Simulation summary

Q: What does LDA give for rock-salt hafnium(III) nitride (Fm-3m)?
A: The unit cell volume (8 atoms) is 89.13 Å³.

Task: estimate the optPBE-vdW result for V3Ge (P4/mmm).
Answer: unit cell volume 54.40 Å³ and number of formula units Z 1